DFT results

| Crystal | Space group | Method | Result |
|---|---|---|---|
| Al2(CN2)3 | R-3c, No. 167 | DFT-r2SCAN | unit-cell volume (hexagonal axes) 700.9 Å³; number of atoms in the cell 66 |
| YScTaNbO8 | C2 | SevenNet-0 (machine-learned potential) | unit-cell volume 288.7 Å³; number of formula units Z 2 |
| CuHg2Te3 | Imm2, No. 44 | r²SCAN+rVV10 | unit-cell volume (Z = 2) 368.2 Å³ |
| SrAg2GaIn | Imm2, No. 44 | DFT-r2SCAN | unit-cell volume 236.3 Å³; number of atoms in the cell 10 |
| low-temperature Na2Ti3Cl8 | - | DFT-r2SCAN | unit-cell volume (hexagonal axes, 39 atoms) 835.3 Å³ |
| TaRh3Zn2 | P4/mmm, No. 123 | DFT-r2SCAN | unit-cell volume (6 atoms) 85.91 Å³ |
| Pb4Mg2Se5Te | P-3m1, No. 164 | DFT-r2SCAN | unit-cell volume 329.3 Å³; number of formula units Z 1 |
| Ga3Al2P2As3 | R3m, No. 160 | DFT-PBEsol | unit-cell volume (hexagonal axes) 651.7 Å³; number of formula units Z 3 |
| ZnHg2SeTe2 | P3m1, No. 156 | Stillinger-Weber (force field) | unit-cell volume 179.8 Å³; number of formula units Z 1 |
| GaAl3PSbAs2 | Amm2, No. 38 | DFT-PBE | unit-cell volume 390.3 Å³; number of formula units Z 2 |
| Zr2TeSe | Pmc21 | DFT-PBEsol | unit-cell volume 176.0 Å³; number of formula units Z 2 |
| face-centered cubic tungsten | - | DFT-PBEsol | unit-cell volume (4 atoms) 64.00 Å³ |
| LiGaGe | P63mc, No. 186 | DFT-r2SCAN | unit-cell volume 102.3 Å³; number of formula units Z 2; volume per atom 17.05 Å³ |
| MgLuCuP2 | P3m1, No. 156 | PET-MAD-S 1.6 (machine-learned potential) | unit-cell volume 91.85 Å³; number of formula units Z 1; volume per atom 18.37 Å³ |
| Sr2AgGa | Fm-3m, No. 225 | revTPSS | unit-cell volume (Z = 4) 463.1 Å³ |
| TiSn3SSe7 | P3m1, No. 156 | r²SCAN+D3(BJ) | unit-cell volume 298.2 Å³; number of formula units Z 1 |
| Co2VIn | P4/mmm | DFT-r2SCAN | unit-cell volume (Z = 1) 54.36 Å³ |
| Ti2NbMoCo4Al4 | Cm, No. 8 | SevenNet-l3i5 (machine-learned potential) | unit-cell volume 329.7 Å³; number of formula units Z 2; volume per atom 13.74 Å³ |
| PbSi5C3Ge3 | P3m1, No. 156 | PET-OMat-S (machine-learned potential) | unit-cell volume 206.1 Å³; number of atoms in the cell 12; volume per atom 17.17 Å³ |
| Mg2Zn4GeO8 | I4/mmm | rigid-ion Morse (force field) | unit-cell volume 295.5 Å³; number of formula units Z 2; volume per atom 9.851 Å³ |
| Sn8Bi2AsP3 | Pm, No. 6 | DFT-r2SCAN | unit-cell volume 367.2 Å³; number of formula units Z 1 |
| Ga3PAs2 | Pmn21, No. 31 | WC | unit-cell volume (Z = 2) 266.4 Å³ |
| Gd2Pt2BiSb | P-4m2, No. 115 | DFT-r2SCAN | unit-cell volume 149.5 Å³; number of formula units Z 1 |
| Ca10(O2)(PO4)6 | P-3, No. 147 | DFT-r2SCAN | unit-cell volume 517.9 Å³; number of formula units Z 1 |
| Cs3Cu2CdCl9 | P-3m1, No. 164 | r²SCAN+rVV10 | unit-cell volume 376.1 Å³; number of atoms in the cell 15 |
| Mg2Sn2GeO8 | C2, No. 5 | WC | unit-cell volume 314.8 Å³; number of formula units Z 2 |
| AlPt2 | I4/mmm, No. 139 | AM05 | unit-cell volume (Z = 2) 86.00 Å³ |
| Sr2VWO6 | P21/c, No. 14 | r²SCAN+U | unit-cell volume 246.6 Å³; number of atoms in the cell 20 |
| YZr7 | Immm, No. 71 | MACE-MPA-0 (machine-learned potential) | unit-cell volume (Z = 2) 386.6 Å³; volume per atom 24.16 Å³ |
| In4BPAs4 | Imm2, No. 44 | HISS | unit-cell volume 481.9 Å³; number of atoms in the cell 20 |
| Gd5Pt2In4 | Pbam, No. 55 | DFT-r2SCAN | unit-cell volume (Z = 2) 547.1 Å³; volume per atom 24.87 Å³ |
| ZrScAgHg5 | Amm2 | MACE-MPA-0 (machine-learned potential) | unit-cell volume 345.3 Å³; number of formula units Z 2 |